First-principles data

monoclinic La₈CoCu₂ (space group #12) by r2SCAN -> electrons per atom (filled shells, La 5d) 2.4, band centre from the Fermi level (filled shells, La 5d) -1.27 eV, electrons per atom (filled shells, La 4f) 0.1, band centre from the Fermi level (filled shells, La 4f) -0.97 eV, electrons per atom (filled shells, Co 3d) 7.7, band centre from the Fermi level (filled shells, Co 3d) -1.95 eV
monoclinic Fr₃Ni₂O₄ (space group #11) by r2SCAN+U -> electrons per atom (filled shells, Ni 3d) 8.3, band centre from the valence band top (filled shells, Ni 3d) -2.63 eV, electrons per atom (filled shells, O 2p) 5.1, band centre from the valence band top (filled shells, O 2p) -2.81 eV
orthorhombic La₅Co₆ (space group #65) by r2SCAN -> electrons per atom (filled shells, La 5d) 2.3, band centre from the Fermi level (filled shells, La 5d) -1.74 eV, electrons per atom (filled shells, La 4f) 0.2, band centre from the Fermi level (filled shells, La 4f) -1.35 eV, electrons per atom (filled shells, Co 3d) 7.8, band centre from the Fermi level (filled shells, Co 3d) -2.12 eV
hexagonal Rb₂Na₃CuAs₂ (space group #194) by r2SCAN+rVV10 -> electrons per atom (filled shells, Rb 4p) 6.0, band centre from the valence band top (filled shells, Rb 4p) -12.40 eV, electrons per atom (filled shells, Cu 3d) 9.8, band centre from the valence band top (filled shells, Cu 3d) -2.39 eV, electrons per atom (filled shells, As 4s) 1.8, band centre from the valence band top (filled shells, As 4s) -9.64 eV
orthorhombic Mn₄AsP₃ (space group #25) by r2SCAN -> electrons per atom (filled shells, Mn 3d) 5.6, band centre from the Fermi level (filled shells, Mn 3d) -3.28 eV, electrons per atom (filled shells, As 4s) 1.7, band centre from the Fermi level (filled shells, As 4s) -11.86 eV, electrons per atom (filled shells, As 4p) 3.8, band centre from the Fermi level (filled shells, As 4p) -4.10 eV
monoclinic C₁₃H₁₈O₂S₅ (space group #15) by r2SCAN+rVV10 -> electrons per atom (filled shells, S 3p) 3.8, band centre from the valence band top (filled shells, S 3p) -3.48 eV
monoclinic Tl₂U₃OsO₁₂ (space group #8) by r2SCAN -> electrons per atom (filled shells, Tl 6s) 1.9, band centre from the Fermi level (filled shells, Tl 6s) -4.55 eV, electrons per atom (filled shells, Tl 6p) 0.4, band centre from the Fermi level (filled shells, Tl 6p) -3.93 eV, electrons per atom (filled shells, U 6d) 1.6, band centre from the Fermi level (filled shells, U 6d) -4.94 eV
monoclinic Rb₂Li₂PbO₄ (space group #12) by r2SCAN -> electrons per atom (filled shells, Rb 4p) 5.9, band centre from the valence band top (filled shells, Rb 4p) -9.92 eV, electrons per atom (filled shells, Pb 6s) 1.0, band centre from the valence band top (filled shells, Pb 6s) -6.30 eV, electrons per atom (filled shells, Pb 6p) 1.0, band centre from the valence band top (filled shells, Pb 6p) -2.60 eV
SrCuSn2Se4 (space group Cmcm) by r2SCAN+rVV10 -> electrons per atom (filled shells, Cu 3d) 9.8, band centre from the Fermi level (filled shells, Cu 3d) -2.08 eV, electrons per atom (filled shells, Sn 5s) 1.8, band centre from the Fermi level (filled shells, Sn 5s) -6.02 eV, electrons per atom (filled shells, Sn 5p) 1.8, electrons per atom (filled shells, Se 4p) 4.8
LaFeGa2 (space group Cmcm) by r2SCAN -> electrons per atom (filled shells, La 5d) 2.2, band centre from the Fermi level (filled shells, La 5d) -2.17 eV, electrons per atom (filled shells, La 4f) 0.2, band centre from the Fermi level (filled shells, La 4f) -1.47 eV, electrons per atom (filled shells, Fe 3d) 6.6, band centre from the Fermi level (filled shells, Fe 3d) -2.74 eV
monoclinic VHI₄ (space group #15) by r2SCAN+U+rVV10 -> electrons per atom (filled shells, V 3d) 3.6, band centre from the valence band top (filled shells, V 3d) -1.82 eV, electrons per atom (filled shells, H 1s) 0.7, band centre from the valence band top (filled shells, H 1s) -5.20 eV, electrons per atom (filled shells, I 5p) 5.2, band centre from the valence band top (filled shells, I 5p) -1.98 eV
trigonal BaYAu₂Ge₂ (space group #164) by r2SCAN -> electrons per atom (filled shells, Ge 4s) 1.6, band centre from the Fermi level (filled shells, Ge 4s) -8.44 eV, electrons per atom (filled shells, Ge 4p) 3.5, band centre from the Fermi level (filled shells, Ge 4p) -2.40 eV
trigonal NiIr₂Ga₃ (space group #164) by r2SCAN -> electrons per atom (filled shells, Ga 4p) 2.2, band centre from the Fermi level (filled shells, Ga 4p) -5.22 eV
monoclinic Mg₂Au₄Zn₃ (space group #12) by r2SCAN -> electrons per atom (filled shells, Au 5d) 9.8, band centre from the Fermi level (filled shells, Au 5d) -5.19 eV, electrons per atom (filled shells, Zn 3d) 10, band centre from the Fermi level (filled shells, Zn 3d) -7.86 eV
monoclinic IrBiSb (space group #14) by r2SCAN -> electrons per atom (filled shells, Sb 5s) 1.7, band centre from the valence band top (filled shells, Sb 5s) -9.76 eV, electrons per atom (filled shells, Sb 5p) 3.2, band centre from the valence band top (filled shells, Sb 5p) -3.63 eV
tetragonal V₂Pd₉Au (space group #123) by r2SCAN -> electrons per atom (filled shells, V 3d) 3.6, band centre from the Fermi level (filled shells, V 3d) -2.03 eV, electrons per atom (filled shells, Pd 4d) 9.3, band centre from the Fermi level (filled shells, Pd 4d) -2.87 eV, electrons per atom (filled shells, Au 5d) 9.7, band centre from the Fermi level (filled shells, Au 5d) -4.08 eV
monoclinic CsTlZnF₄ (space group #11) by r2SCAN -> electrons per atom (filled shells, Cs 5p) 5.9, band centre from the valence band top (filled shells, Cs 5p) -5.90 eV, electrons per atom (filled shells, Tl 6s) 1.8, band centre from the valence band top (filled shells, Tl 6s) -2.29 eV, electrons per atom (filled shells, Tl 6p) 0.5, band centre from the valence band top (filled shells, Tl 6p) -3.01 eV
cubic Fe₅Co₃ (space group #229) by r2SCAN -> electrons per atom (filled shells, Fe 3d) 6.7, band centre from the Fermi level (filled shells, Fe 3d) -2.84 eV, electrons per atom (filled shells, Co 3d) 7.8, band centre from the Fermi level (filled shells, Co 3d) -2.63 eV
orthorhombic Ta₂NbO₇F (space group #65) by r2SCAN -> electrons per atom (filled shells, F 2p) 5.6, band centre from the valence band top (filled shells, F 2p) -4.28 eV
monoclinic Hf₂Zr₄C₃Sb₃ (space group #15) by r2SCAN -> electrons per atom (filled shells, Sb 5p) 3.5, band centre from the Fermi level (filled shells, Sb 5p) -3.41 eV
monoclinic Ca₂Pd₃Ge₂ (space group #12) by r2SCAN -> electrons per atom (filled shells, Pd 4d) 9.4, band centre from the Fermi level (filled shells, Pd 4d) -3.23 eV, electrons per atom (filled shells, Ge 4s) 1.6, band centre from the Fermi level (filled shells, Ge 4s) -8.77 eV, electrons per atom (filled shells, Ge 4p) 3.3, band centre from the Fermi level (filled shells, Ge 4p) -2.98 eV
tetragonal LiLaOS (space group #129) by r2SCAN -> electrons per atom (filled shells, La 5d) 1.3, band centre from the valence band top (filled shells, La 5d) -2.40 eV, electrons per atom (filled shells, La 4f) 0.2, band centre from the valence band top (filled shells, La 4f) -1.54 eV, electrons per atom (filled shells, O 2p) 4.7, band centre from the valence band top (filled shells, O 2p) -2.05 eV
hexagonal SrBi₂O(BO₃)₂ (space group #176) by r2SCAN+rVV10 -> electrons per atom (filled shells, O 2p) 5.0, band centre from the valence band top (filled shells, O 2p) -2.87 eV
FrBiHgTe3 (space group Cmcm) by r2SCAN+rVV10 -> electrons per atom (filled shells, Bi 6s) 2.0, band centre from the valence band top (filled shells, Bi 6s) -10.40 eV, electrons per atom (filled shells, Bi 6p) 2.5, electrons per atom (filled shells, Hg 5d) 10, band centre from the valence band top (filled shells, Hg 5d) -6.47 eV, electrons per atom (filled shells, Te 5s) 1.9
orthorhombic LaPd₆Si₆ (space group #72) by r2SCAN -> electrons per atom (filled shells, La 5d) 2.1, band centre from the Fermi level (filled shells, La 5d) -2.93 eV, electrons per atom (filled shells, La 4f) 0.2, band centre from the Fermi level (filled shells, La 4f) -2.40 eV, electrons per atom (filled shells, Pd 4d) 9.2, band centre from the Fermi level (filled shells, Pd 4d) -4.08 eV
LaMn2Ge2 (space group I4/mmm) by r2SCAN -> electrons per atom (filled shells, Ge 4s) 1.4, band centre from the Fermi level (filled shells, Ge 4s) -9.02 eV, electrons per atom (filled shells, Ge 4p) 3.3, band centre from the Fermi level (filled shells, Ge 4p) -2.93 eV
monoclinic Sc₆C₂NS₃ (space group #12) by r2SCAN -> electrons per atom (filled shells, S 3p) 4.8, band centre from the Fermi level (filled shells, S 3p) -4.73 eV
orthorhombic Fe₅Co₆Ir (space group #65) by r2SCAN -> electrons per atom (filled shells, Fe 3d) 6.6, band centre from the Fermi level (filled shells, Fe 3d) -3.49 eV, electrons per atom (filled shells, Co 3d) 7.7, band centre from the Fermi level (filled shells, Co 3d) -3.03 eV, electrons per atom (filled shells, Ir 5d) 8.1, band centre from the Fermi level (filled shells, Ir 5d) -3.79 eV
monoclinic K₃TlNp₂S₆ (space group #12) by r2SCAN+rVV10 -> electrons per atom (filled shells, K 3p) 6.0, band centre from the valence band top (filled shells, K 3p) -13.66 eV, electrons per atom (filled shells, Tl 6s) 1.9, band centre from the valence band top (filled shells, Tl 6s) -3.83 eV, electrons per atom (filled shells, Tl 6p) 1.0, electrons per atom (filled shells, Np 6d) 2.3
MgAgAs-type LuNiSb by r2SCAN -> electrons per atom (filled shells, Sb 5s) 1.4, band centre from the valence band top (filled shells, Sb 5s) -10.28 eV, electrons per atom (filled shells, Sb 5p) 3.7, band centre from the valence band top (filled shells, Sb 5p) -3.62 eV
MgRu2Si2 (space group P4/mbm) by r2SCAN -> electrons per atom (filled shells, Ru 4d) 7.7, band centre from the Fermi level (filled shells, Ru 4d) -3.01 eV, electrons per atom (filled shells, Si 3p) 2.8, band centre from the Fermi level (filled shells, Si 3p) -4.79 eV
cubic CrAg₇ (space group #225) by r2SCAN -> electrons per atom (filled shells, Cr 3d) 5.0, band centre from the Fermi level (filled shells, Cr 3d) -1.59 eV, electrons per atom (filled shells, Ag 4d) 9.9, band centre from the Fermi level (filled shells, Ag 4d) -4.86 eV